Calculated properties

Formula; Space group; Functional; Remark; Result
AlSi₆; R3̄m, rhombohedral; r²SCAN; -; cell volume (hexagonal axes, Z = 3) 450.9 Å³
B2 rhodium aluminide; -; LDA; -; "unit cell volume (Z = 1) 25.81 Å³; volume per atom 12.90 Å³"
Hg₅S₂Se₂Te; C2/m, monoclinic; PET-MAD-S 1.6 (machine-learned potential); -; "unit-cell volume 484.9 Å³; number of formula units Z 2"
CaCd2Sb2; P-3m1; PET-MAD-S 1.6 (machine-learned potential); -; unit cell volume (Z = 1) 144.6 Å³
Ti2TaB4; Immm; r²SCAN; -; unit-cell volume (Z = 2) 138.0 Å³
Ti₂CSb; P6₃/mmc, hexagonal; r²SCAN; -; "cell volume 119.4 Å³; number of formula units Z 2; volume per atom 14.92 Å³"
MgCdHg₂Te₄; Pmm2, orthorhombic; GGA-PBE; -; "unit-cell volume 288.6 Å³; number of atoms in the cell 8"
trigonal selenium; -; PET-MAD-S 1.6 (machine-learned potential); -; "unit cell volume 93.74 Å³; number of atoms in the cell 3"
NaCl-type thorium monosulfide; -; MACE-MPA-0 (machine-learned potential); -; "unit cell volume 187.5 Å³; number of atoms in the cell 8; volume per atom 23.44 Å³"
ZrGeTe4; Cmc21; rev-vdW-DF2; -; unit-cell volume (Z = 4) 710.2 Å³
Sr2CaPbS4; P2/m; r²SCAN; -; "unit cell volume 210.7 Å³; number of formula units Z 1"
Pd2Ga; Pnma; B3LYP; -; "cell volume 187.0 Å³; number of atoms in the cell 12"
KRbCdCl₂Br₂; Cmcm, orthorhombic; GGA-PBEsol; -; "unit cell volume (Z = 4) 886.2 Å³; volume per atom 31.65 Å³"
boron phosphide; R3̄m, rhombohedral; GGA-PBE; -; cell volume (hexagonal axes, Z = 6) 141.6 Å³
CoNbTe₂; Cmce, orthorhombic; GGA-PBE; -; "conventional cell volume 768.6 Å³; number of atoms in the cell 32"
strontium metaborate; C2/c, monoclinic; r2SCAN+rVV10; -; "unit cell volume 337.1 Å³; number of atoms in the cell 28"
NaYSe₂; C2/m, monoclinic; r²SCAN; -; volume of the conventional unit cell (16 atoms) 402.6 Å³
Ba₄AgInI₂; P2/m, monoclinic; r2SCAN+rVV10; -; "volume of the conventional unit cell 351.3 Å³; number of atoms in the cell 8"
rubidium hexafluorocobaltate(III); Immm, orthorhombic; r2SCAN+U; -; "conventional cell volume 370.2 Å³; number of formula units Z 2"
K₂CdGeTe₄; I4̄, tetragonal; LDA; -; volume of the conventional unit cell (16 atoms) 560.6 Å³
CsTh₂Zr₃N₆; P3̄m1, trigonal; r2SCAN+rVV10; -; "cell volume 184.3 Å³; number of formula units Z 1"
KIn₃Ta₃WO₁₂; Cm, monoclinic; r²SCAN; -; "conventional cell volume (40 atoms) 590.8 Å³; volume per atom 14.77 Å³"
LiNbO3-type manganese titanate; -; r2SCAN+U; -; "cell volume V (hexagonal axes) 323.1 Å³; number of atoms in the cell 30"
BaRhAsO₆; P312, trigonal; HISS; -; unit cell volume (Z = 1) 125.3 Å³
MnPbSb₂O₈; Cmmm, orthorhombic; r²SCAN; -; "unit cell volume (24 atoms) 302.0 Å³; volume per atom 12.58 Å³"
MnZn; Pm3̄m, cubic; rSCAN; doubtful; "cell volume V 28.75 Å³; number of atoms in the cell 2"
HgPt₂S₃; I4̄m2, tetragonal; HSE; -; cell volume (12 atoms) 248.3 Å³
CsPr₂LuI₂O₁₂; R3̄, rhombohedral; r2SCAN0; -; "unit cell volume (hexagonal axes) 961.2 Å³; number of atoms in the cell 54"
zinc-blende ZnS; F4̄3m, cubic; WC; -; conventional cell volume (8 atoms) 153.1 Å³
Ta₁₂C₁₁As₂; P3̄m1, trigonal; r²SCAN; -; "volume of the unit cell 313.8 Å³; number of formula units Z 1"
C₁₅H₁₅FN₂O₂; P1̄, triclinic; r2SCAN+rVV10; -; "volume of the unit cell 630.0 Å³; number of atoms in the cell 70"
cubic BaFeO₃; -; PET-OMat-S (machine-learned potential); -; "conventional cell volume (5 atoms) 65.30 Å³; volume per atom 13.06 Å³"